Simulation summary

The (01-11) surface of Mg3Nb6O11 (P-3m1) (ending in Nb4O5 over Mg, from the bulk band edges) was studied in hybrid DFT (HSE06), where its surface ionization potential (IP) equals 4.18 eV.

Within hybrid DFT (HSE06), chalcopyrite ZnSnAs2(101) (top layer half a layer of As, then Zn, from the bulk band edges) is found to have a surface ionization potential (IP) of 4.88 eV.